DFT results

With r²SCAN, we obtain for Ga₂Nb₅Sb (I4/mcm, no. 140) an unscreened free-carrier plasma energy ħω_p of 2.52 eV, a minimum unscreened plasma energy over polarizations of 2.40 eV, a lowest volume plasmon energy E_p of 19.13 eV, a solar absorptance of an opaque sample of 45 %, a daylight transmission at 10 nm thickness of 23 % and a width of the energy range where the principal components of Re ε differ in sign of 0.00 eV.